r2SCAN+D3(BJ) gives C10H7Cl2NO3S [P-1] a unit cell volume (48 atoms) of 575.2 Å³.
PBE+U predicts that K2Fe2Ta4O13 [C2/m] has a unit cell volume of 613.2 Å³, a number of atoms in the cell of 42 and a volume per atom of 14.60 Å³.